Ga5P2As2Sb (space group R3m, #160); PET-MAD-S 1.6+D3(BJ) (machine-learned potential); cell volume V (hexagonal axes, 30 atoms) 675.7 Å³
Ti3MoW2Ge2Si (space group Amm2, #38); LDA; conventional cell volume (Z = 2) 267.5 Å³